DFT results

A (0001)-oriented surface of Mn2FeN3 [P6_3/mmc, hexagonal] was studied in r²SCAN (remark: on (0001), with the saddle 0.39 eV below the gas), where its r²SCAN barrier height Eb for dissociative chemisorption of gaseous H2O equals 0.00 eV.